1. cubic BaMoO$_3$: v2-sregTM density of states within about 0.2 eV of the Fermi energy 0.389 states/eV per atom